Computed values

Crystal, Symmetry, Method, Heat capacity at constant pressure at 300 K by a learned potential [J/(mol K)]
Zr3Nb2Si3C, "P63/mcm, #193", "a learned potential, quasi-harmonic to first order, at constant pressure, on a structure that the potential relaxed and DFT didn't", 194.4
TiMoP4, "Cm, #8", "PET-OMAD, quasi-harmonic to first order, at constant pressure (on a structure that the potential relaxed and DFT didn't)", 129.0
LaIrP, "I41md, #109", "PET-MAD, quasi-harmonic to first order, at constant pressure (on a structure that the potential relaxed and DFT didn't)", 72.3
Ca2MgNi3N3, P-62m, "a learned potential, quasi-harmonic to first order, at constant pressure, on a structure that the potential relaxed and DFT didn't", 180.0